{"compound": "rhombohedral RhRu", "space_group": "R-3m", "method": "PBEsol", "unit cell volume (hexagonal axes, Z = 3) [Å³]": 80.83, "volume per atom [Å³]": 13.47}
{"compound": "hexagonal IrMgY", "space_group": "P-62m", "method": "r2SCAN", "unit cell volume [Å³]": 184.0, "number of formula units Z": 3, "volume per atom [Å³]": 20.44}
{"compound": "PuTa2Ru3", "space_group": "P-3m1", "method": "r2SCAN", "unit cell volume (6 atoms) [Å³]": 105.7}
{"compound": "rhombohedral NbScP2", "space_group": "R-3m", "method": "HSE06", "unit cell volume (hexagonal axes, 12 atoms) [Å³]": 203.3, "volume per atom [Å³]": 16.94}
{"compound": "rhombohedral Pd2Lu2Li2SiGe", "space_group": "R3m", "method": "PET-OMat-S (machine-learned potential)", "unit cell volume (hexagonal axes) [Å³]": 393.1, "number of formula units Z": 3, "volume per atom [Å³]": 16.38}
{"compound": "triclinic In3Y3Se2S4", "space_group": "P1", "method": "vdW-DF3-opt2", "unit cell volume (Z = 1) [Å³]": 316.5}
{"compound": "orthorhombic In2BPSb2", "space_group": "Imm2", "method": "PBE", "unit cell volume (12 atoms) [Å³]": 319.8}
{"compound": "monoclinic InBiS2", "space_group": "C2/m", "method": "r2SCAN+rVV10", "unit cell volume [Å³]": 822.7, "number of formula units Z": 8, "volume per atom [Å³]": 25.71}
{"compound": "hexagonal AuCaAs", "space_group": "P-6m2", "method": "PBEsol+D3(BJ)", "unit cell volume (3 atoms) [Å³]": 63.60, "volume per atom [Å³]": 21.20}
{"compound": "6H-SiC", "method": "PBE+D3", "unit cell volume [Å³]": 125.4, "number of formula units Z": 6}
{"compound": "hexagonal FeNaCs2F6", "method": "r2SCAN+U", "unit cell volume (hexagonal axes) [Å³]": 1032, "number of formula units Z": 6}
{"compound": "trigonal Cd3LaTlSe5", "space_group": "P3m1", "method": "r2SCAN+rVV10", "unit cell volume [Å³]": 297.6, "number of atoms in the cell": 10}
{"compound": "monoclinic WTeO6", "space_group": "P2_1/c", "method": "PET-OMAD-S (machine-learned potential)", "unit cell volume [Å³]": 202.5, "number of formula units Z": 2}
{"compound": "perovskite FeCaO3", "space_group": "Pnma", "method": "r2SCAN", "unit cell volume (Z = 4) [Å³]": 211.0}
{"compound": "tetragonal NbInMg4O8", "space_group": "I-4", "method": "PBE", "unit cell volume (Z = 2) [Å³]": 393.7, "volume per atom [Å³]": 14.06}
{"compound": "YSc7N8", "space_group": "R-3m", "method": "PBEsol", "unit cell volume (hexagonal axes) [Å³]": 554.9, "number of atoms in the cell": 48}
{"compound": "orthorhombic Ta2Li2P3Cl3", "space_group": "Amm2", "method": "PBEsol", "unit cell volume [Å³]": 359.0, "number of atoms in the cell": 20}
{"compound": "BaSrRuCdO6", "space_group": "Cm", "method": "SevenNet-l3i5 (machine-learned potential)", "unit cell volume (Z = 2) [Å³]": 288.7, "volume per atom [Å³]": 14.44}
{"compound": "monoclinic Fe2Mn2Sr6O13", "space_group": "Pc", "method": "r2SCAN+U", "unit cell volume [Å³]": 608.6, "number of atoms in the cell": 46}
{"compound": "zinc-blende BP", "space_group": "F-43m", "method": "r2SCAN", "unit cell volume (8 atoms) [Å³]": 93.43}
{"compound": "NbPS", "space_group": "Immm", "method": "PBE", "unit cell volume (12 atoms) [Å³]": 195.8}
{"compound": "orthorhombic BiZnSr2As", "space_group": "Cmc2_1", "method": "HSEsol", "unit cell volume (20 atoms) [Å³]": 602.3, "volume per atom [Å³]": 30.11}
{"compound": "monoclinic Au6Pd2Cr", "space_group": "C2/m", "method": "PBEsol", "remark": "not the ground state", "unit cell volume (18 atoms) [Å³]": 289.9}
{"compound": "hexagonal FeTe", "space_group": "P6_3/mmc", "method": "LAK", "unit cell volume [Å³]": 86.92, "number of atoms in the cell": 4}
{"compound": "SnTiVN4", "space_group": "Cmc21", "method": "r2SCAN+SOC", "unit cell volume (28 atoms) [Å³]": 286.8, "volume per atom [Å³]": 10.24}
{"compound": "RbAlO2", "space_group": "Fd-3m", "method": "PET-OMat-S (machine-learned potential)", "unit cell volume (32 atoms) [Å³]": 534.0, "volume per atom [Å³]": 16.69}
{"compound": "GeHfO3", "space_group": "Amm2", "method": "PBE", "remark": "doubtful", "unit cell volume [Å³]": 141.3, "number of atoms in the cell": 10}
{"compound": "LiNb2O4", "space_group": "Fd-3m", "method": "r2SCAN", "unit cell volume (Z = 8) [Å³]": 637.4, "volume per atom [Å³]": 11.38}
{"compound": "monoclinic Al4Ta", "space_group": "C2/m", "method": "EAM (force field)", "remark": "doubtful: it relaxed to a cell whose proportions differ from the given one's by over 8%", "unit cell volume (Z = 2) [Å³]": 169.2, "volume per atom [Å³]": 16.92}
{"compound": "NbMoS4", "space_group": "P-6m2", "method": "GFN1-xTB (tight binding)", "unit cell volume (6 atoms) [Å³]": 102.2, "volume per atom [Å³]": 17.03}
{"compound": "tetragonal PtThSb", "space_group": "P4/nmm", "method": "PBE", "unit cell volume (6 atoms) [Å³]": 154.9}
{"compound": "orthorhombic V2Hf2C3N", "space_group": "Pmmm", "method": "LDA", "unit cell volume [Å³]": 82.83, "number of atoms in the cell": 8}